Calculations on Na4Ra3Sb4 (space group No. 71) with DFT-HSE06 yield a theoretical least direct gap of 0.55 eV, a theoretical band gap with spin-orbit coupling of 0.26 eV and a theoretical least direct gap with spin-orbit coupling of 0.36 eV.